Crystal & Space group & System & Functional & Remark & Result \\
\hline
amorphous Nd0.6Ta0.4O1.16N0.5 on GaN & - & - & r2SCAN with hybrid band edges & a learned potential made the glass; 4f levels left out & hole barrier -0.119 eV \\
Fr2LiMnH6 & P-3m1 & - & r2SCAN shifted to the HSE06 gap & - & onset of direct absorption at 1 per μm 2.93 eV; calculated onset above band gap 0.17 eV; onset of direct absorption at 10 per μm 5.58 eV; direct absorption at 589 nm 0.00 per μm; efficiency of an ideal solar cell 0.5 μm thick by direct absorption 3.1 % \\
TlC₆OF₅ & P-1 & - & HSE06 hybrid DFT & - & electronic permittivity 2.83; refractive index 1.68; birefringence 0.287; reflectance below the gap 0.065; electronic polarisability 15.0 Å³ per formula unit \\
AlSiCN & Pmn2₁ & - & r2SCAN meta-GGA & - & bulk modulus 218 GPa \\
Tb₂Te₂Se & Pnma & - & r2SCAN+rVV10 & - & energy of formation -1.79 eV per atom \\
strontium arsenide (Sr₃As₄) & Fdd2 & As-site N (NAs), crystallographic site 16b, atomic coordinates (0.09, 0.33, 0.48) & r2SCAN+rVV10 with HSE06 band edges & - & transition level above valence band (+1/0) 0.23 eV; transition level below conduction band (+1/0) 0.91 eV \\
neodymium selenide (NdSe₂) & P4/nmm & - & r2SCAN meta-GGA & - & shear modulus 37.1 GPa; Young's modulus 96.1 GPa; Poisson ratio 0.29; density 6.76 g/cm³; hydrostatic bulk modulus 77.6 GPa; universal anisotropy index 0.14 \\
β-As₂Te₃ & - & hole transport & r2SCAN + SOC & The undoped crystal's own electrons and holes change the coefficient by 10 μV/K or more up to 10¹⁸ per cm³ at 300 K, up to 10¹⁹ at 600 K and up to 10²⁰ at 900 K, and the second set's often at heavier doping and lower temperature too. Those values, of which some even have their sign reversed, hang on the gap, and on giving electrons and holes the same relaxation time. r2SCAN usually makes a gap too narrow. HSE06 gives these bands a gap of 0.38 eV & Seebeck coefficient at 900 K (doping 1e+18 per cm³) -51 μV/K; Seebeck coefficient at 900 K (doping 1e+19 per cm³) -6 μV/K; Seebeck coefficient at 900 K (doping 1e+20 per cm³) 205 μV/K; Seebeck coefficient at 900 K (doping 1e+21 per cm³) 129 μV/K \\
NaLi₃SiO₄ & I4₁/a & missing Li atom (VLi), crystallographic site 16f, atomic coordinates (0.0, 0.39, 0.32) & r2SCAN with HSE06 band edges & further charges may be stable & zero phonon line (electron capture at charge 0) 4.54 eV; relaxation energy (electron capture at charge 0) 1.31 eV; mean phonon energy (electron capture at charge 0) 79 meV; lower bound on the Huang Rhys factor (electron capture at charge 0) 16.7; classical barrier to nonradiative capture (electron capture at charge 0) 1.99 eV; emission peak if radiative (electron capture at charge 0) 3.23 eV \\
Ge–As–Te–Se glass (28 at.% Ge, 41 at.% As, 24 at.% Te and 7 at.% Se) & - & - & r2SCAN with HSE06's shift & a learned potential made the glass; this method failed a lab check: Tauc gap, between like materials & calculated Tauc gap 0.568 eV \\
niobium indium antimonide (Nb₁₂In₃Sb) & Pmmm & - & r2SCAN meta-GGA & - & calculated band gap 0.00 eV \\
ScIrGa₂ intermetallic & Cmcm & at 6 GPa & r2SCAN meta-GGA & - & density of states within about 0.2 eV of the Fermi level 0.537 states/eV per atom \\